ordered Hg0.2Zn0.8Te(100) slab [I-4m2, No. 119], t_film = 6.5 Å; GGA-PBEsol; calculated smallest direct gap 1.323 eV
La2In2Si [Cmcm, No. 63]; r²SCAN; formation energy -0.68 eV per atom
Cs3Ag2ZnF9 [P4/mmm, No. 123]; r²SCAN; unscreened plasma energy of free electrons 2.25 eV; least unscreened plasma energy over polarisations 0.80 eV; lowest plasmon 2.00 eV; width of clear window above plasmon 6.51 eV; sunlight absorbed by an opaque piece 60 %; daylight through a 10 nm film 97 %
Sc2HfSe4 [Cmmm, No. 65]; r²SCAN; states at Fermi level with spin-orbit coupling 0.47 per eV per atom
Na2Li2OsO6 [P-31m]; r²SCAN; field gradient Vzz (Na) -0.94 ×10²¹ V/m²; field gradient's asymmetry (Na) 0.00; quadrupole coupling size (Na) 2.36 MHz; highest NQR line (Na) 1.18 MHz; field gradient Vzz (Li) 0.038 ×10²¹ V/m²; field gradient's asymmetry (Li) 0.00
La4FeO8 [Cmmm, No. 65]; r2SCAN+U; Curie Weiss temperature -42 K
LaZn2Al(110) slab [Cmcm, No. 63], outermost layer La, subsurface Al; r²SCAN; surface energy 1.30 J/m²
Au5Ag2 [P-1], neutral Au vacancy (next to 3 Ag and 9 Au), 28-atom cell; r²SCAN; mean outward shift of the defect site's first shell of neighbours -0.044 Å; largest shift of a host atom 0.094 Å
Sr5YS6 [C2/m, No. 12]; r2SCAN+rVV10; bulk modulus 61 GPa
C12H8Br2FeN4 [Pnnm]; r2SCAN+rVV10 shifted to the HSE06 gap; calculated onset above band gap 0.07 eV; onset of direct absorption at 10 per μm 2.70 eV; direct absorption at 589 nm 0.00 per μm; efficiency of an ideal solar cell 0.5 μm thick by direct absorption 9.7 %
1L-α-In2Se3 (tetrahedral In down) contacted by AuAl2(111); r2SCAN+rVV10 with HSE06 band edges (remark: this method failed a lab check: a barrier's change between two contacts, against spectra); electron barrier 0.152 eV; hole barrier 1.39 eV
La2CoInSn [P4/mmm, No. 123]; r²SCAN; mean Bader charge (La) 1.23 e; mean Bader charge (Co) -0.95 e; mean Bader charge (In) -0.09 e; mean Bader charge (Sn) -1.42 e